{"formula": "NbW3S5Te3", "sg": "P3m1", "case": "+3% biaxial (0001) strain at constant perpendicular cell length", "xc": "r²SCAN+D3(BJ)", "mean nearest-neighbour (NN) spacing [Å]": 2.529, "shortest W–neighbor distance in the first coordination shell [Å]": 2.442, "longest W bond length in the first coordination shell [Å]": 2.728}